W4Ir2PtAg [Pmm2], (001) in-plane biaxial strain of -0.5% by r²SCAN → longest distance from Ir to its first shell of neighbours 2.866 Å, strain normal to the (001) plane 0.373 %